First-principles data

1. indium(II) sulfide (InS) (space group No. 139), at a pressure of 1.5 GPa: WC mean density of states in a window of roughly ±0.2 eV centred on EF 0.038 states/eV per atom